Simulation summary

r2SCAN run on CaTi2SnO6 (Amm2) finished: Kurtz–Perry effective second-harmonic generation coefficient dKP = 22.6 pm/V, largest second-harmonic generation d coefficient for all-parallel polarisations = 27.2 pm/V, nonlinear optical Miller delta δM = 0.336 pm/V